Simulation summary

According to r²SCAN+rVV10, monoclinic S5 Sb2 Si1 [Cc] has a unit cell volume of 890.6 Å³ and a number of formula units Z of 4.

At the MACE-MPA-0 (machine-learned potential) level, CaSrSn2O6 [Fm-3m] shows a unit cell volume of 546.7 Å³ and a number of atoms in the cell of 40.